Task: estimate the r2SCAN+rVV10 result for monoclinic Y6AsP2Te3(131) (C2/m) (terminated by 3 Y, with AsP2Te3 beneath).
Answer: displacement of surface yttrium atoms away from the middle of the slab -0.23 Å

Task: estimate the r2SCAN+rVV10 result for orthorhombic Ba2Bi3(101) (Immm) (terminated by half a plane of Bi, with Ba beneath).
Answer: displacement of surface bismuth atoms away from the middle of the slab -0.22 Å